WNb5 [Cmmm]
functional: r2SCAN meta-GGA
bulk modulus: 194 GPa

RuLa3Ca [Pm-3m]
functional: r2SCAN meta-GGA
remark: metallic, and in good metals electrons carry most of the heat
bulk over shear modulus: 2.37
longitudinal sound speed: 3.46 km/s
transverse sound speed: 1.80 km/s
mean sound speed: 2.01 km/s
Debye temperature: 181 K
minimum lattice thermal conductivity: 0.36 W/(m K)